Calculated properties

At the LDA level, TiMnTe8 (space group P422) (remark: another spin order may be lower) shows a total magnetic moment per formula unit of 3.11 μB.
At the HSEsol level, Ti2Nb3CrN6 (space group P3m1) (remark: another spin order may be lower) shows a magnetic moment per formula unit of 2.35 μB.
At the r²SCAN level, Hf3Ti2N6 (space group P63/mmc) shows a total spin moment of 0.00 μB/formula unit.
According to r²SCAN+rVV10, CuNiO2 (space group C2/m) (remark: doubtful; other calculations of this phase find no net moment) has a magnetic moment of 1.0 μB per formula unit.